Simulation summary

Calculations on monoclinic Hf1 La1 O6 Sr1 Y1 (P2$_1$, monoclinic) with DFT-r2SCAN yield a volume of the unit cell of 289.4 Å³ and a number of atoms in the cell of 20. With DFT-r2SCAN, we obtain for hexagonal La3 Sc2 Sn3 (P6$_3$/mcm, hexagonal) a volume of the unit cell (16 atoms) of 478.4 Å³. Calculations on IrAlF6 (R-3) with BLYP yield a volume of the unit cell (hexagonal axes) of 302.2 Å³ and a number of formula units Z of 3. With DFT-r2SCAN, we obtain for monoclinic Ag2 Ir1 Zn6 (C2/m, monoclinic) a volume of the unit cell (18 atoms) of 261.5 Å³.